Calculated properties

r²SCAN with HSE06 band edges predicts that a missing O atom in sodium orthoplumbate [P-1] (2i site, fractional coordinates 0.01, 0.69, 0.62, growth regime where this defect forms most readily) (remark: further charges may be stable) has a defect formation energy of the +2 charge state for E_F at the valence band edge of -2.33 eV, a defect formation energy of the +1 charge state for E_F at the valence band edge of -1.17 eV and a defect formation energy of the 0 charge state for E_F at the valence band edge of 0.36 eV.